According to HSE06, Ga₂AlAs₂Sb₅ [R3m] has a D(E) averaged from about 0.2 eV below to about 0.2 eV above EF of 0.098 states/eV per atom.

According to r2SCAN, the (100) surface plane of FePt₂Ni [I-4m2] (7.4 Å slab) has a D(E) averaged from about 0.2 eV below to about 0.2 eV above EF of 0.851 states/eV per atom, a spin polarization near the Fermi level of -52.49 % and a maximum local spin moment of 3.455 μ_B.

According to HSE06, TiTa₂Mo₅ [I4/mmm] has a D(E) averaged from about 0.2 eV below to about 0.2 eV above EF of 0.614 states/eV per atom.

According to HSE06+D3(BJ), HgGaSSe [R3m] has a D(E) averaged from about 0.2 eV below to about 0.2 eV above EF of 0.432 states/eV per atom.

According to vdW-DF-C09, Ta₅W₃ [R32] (-1% uniaxial strain parallel to [0001]) has a D(E) averaged from about 0.2 eV below to about 0.2 eV above EF of 1.042 states/eV per atom.

According to r2SCAN, the (010) surface plane of Ti₂ZnGe₃ [Amm2] (9.1 Å slab) has a D(E) averaged from about 0.2 eV below to about 0.2 eV above EF of 0.739 states/eV per atom.

At the r2SCAN level, W₂Co₃PtNi₂ [Pmm2] (-1.5% uniaxial strain parallel to [001]) shows a D(E) averaged from about 0.2 eV below to about 0.2 eV above EF of 0.734 states/eV per atom, an E(ε) − E(0) of 2.460 meV per atom and an axial stress under uniaxial loading (tensile positive) of -4.248 GPa.

At the r2SCAN level, HfCdZn₄ [P4/mmm] shows a D(E) averaged from about 0.2 eV below to about 0.2 eV above EF of 0.276 states/eV per atom, an orientationally averaged unscreened plasma frequency of 5.291 eV, an in-plane Drude plasma frequency of 5.626 eV, an intraband plasma energy for polarisation parallel to the c axis of 4.545 eV, a product of resistivity and electron mean free path, averaged over directions of 14.65 10⁻¹⁶ Ω m² and a basal-plane ρλ of 13.09 10⁻¹⁶ Ω m².

According to HISS, BeSnGe₂P₄ [I-4] has a D(E) averaged from about 0.2 eV below to about 0.2 eV above EF of 0.370 states/eV per atom.

According to optB88-vdW, Rh₅Fe [P4/mmm] (5 GPa) (remark: not the ground state) has a D(E) averaged from about 0.2 eV below to about 0.2 eV above EF of 1.247 states/eV per atom, a spin polarization near the Fermi level of 3.96 % and a maximum local spin moment of 2.382 μ_B.

According to SCAN, Hf₄AlC₂As [P-6m2] (lattice parameters set to Hf₄SnC₂As values) has a D(E) averaged from about 0.2 eV below to about 0.2 eV above EF of 0.398 states/eV per atom.

At the M11-L level, NbW₂S₅Te [Cm] shows a D(E) averaged from about 0.2 eV below to about 0.2 eV above EF of 0.331 states/eV per atom.

At the AM05+SOC level, Ti2GaAl [Fm-3m] (on the lattice of Sc2GaAl) shows a D(E) averaged from about 0.2 eV below to about 0.2 eV above EF of 1.536 states/eV per atom, a maximum local spin moment of 0.278 μ_B and a largest single-atom μ_orb (magnitude) of 0.013 μ_B.

According to AM05, Pb₂ZnSnTe₄ [R3m] has a D(E) averaged from about 0.2 eV below to about 0.2 eV above EF of 0.104 states/eV per atom.

According to AM05, ordered Mg₀.₅Cd₀.₅S₀.₇₅Te₀.₂₅ [Cmmm] has a D(E) averaged from about 0.2 eV below to about 0.2 eV above EF of 0.099 states/eV per atom.

At the r2SCAN level, CrOs₃ [Pmmn] shows a D(E) averaged from about 0.2 eV below to about 0.2 eV above EF of 0.763 states/eV per atom.

At the r2SCAN-L level, Ni₃Te₄ [R-3m] (5 GPa) shows a D(E) averaged from about 0.2 eV below to about 0.2 eV above EF of 0.690 states/eV per atom.

According to r2SCAN+SOC, the (110) surface plane of PtAgCu₂ [P4/mmm] (5.9 Å slab) (remark: doubtful) has a D(E) averaged from about 0.2 eV below to about 0.2 eV above EF of 0.385 states/eV per atom.

According to PBEsol, WRu8 [I4/mmm] has a D(E) averaged from about 0.2 eV below to about 0.2 eV above EF of 1.100 states/eV per atom, a modulus of rigidity (Hill average) of 183.1 GPa, a Young's modulus (Voigt–Reuss–Hill average) of 465.6 GPa, an elastic stiffness coefficient c11 of 625.6 GPa, an elastic stiffness coefficient c12 of 132.9 GPa and an elastic stiffness coefficient c13 of 259.1 GPa.

According to HSE03, CaCuGeSi₂ [I4mm] has a D(E) averaged from about 0.2 eV below to about 0.2 eV above EF of 0.182 states/eV per atom.

At the r2SCAN level, B2 CoSi (+1% uniaxial strain parallel to [001]) shows a D(E) averaged from about 0.2 eV below to about 0.2 eV above EF of 0.460 states/eV per atom, an average vF of 2.792 10⁵ m/s, a spin polarization near the Fermi level of -62.28 %, a maximum local spin moment of 0.971 μ_B, an E(ε) − E(0) of 0.833 meV per atom and an axial stress under uniaxial loading (tensile positive) of 2.368 GPa.

At the r2SCAN level, CoCuBi [F-43m] (remark: doubtful) shows a D(E) averaged from about 0.2 eV below to about 0.2 eV above EF of 1.149 states/eV per atom, an average vF of 3.098 10⁵ m/s and a spin polarization near the Fermi level of -65.42 %.

According to TPSS, Sb₂RuTiO₆ [C2/m] has a D(E) averaged from about 0.2 eV below to about 0.2 eV above EF of 0.258 states/eV per atom.

At the PBEsol level, NiAs-type TiSe [P6₃/mmc] (+2% (11-20) biaxial strain) shows a D(E) averaged from about 0.2 eV below to about 0.2 eV above EF of 0.524 states/eV per atom, an E(ε) − E(0) of 9.841 meV per atom and a mean in-plane stress σ∥ (positive = tensile) of 4.840 GPa.